At the DFT (r2SCAN) level, Ca3 La1 S4 [Cmmm] shows an average atomic basin volume of calcium from Bader analysis of 13.5 Å^3, an average atomic basin volume of lanthanum from Bader analysis of 21.9 Å^3 and an average atomic basin volume of sulfur from Bader analysis of 31.8 Å^3.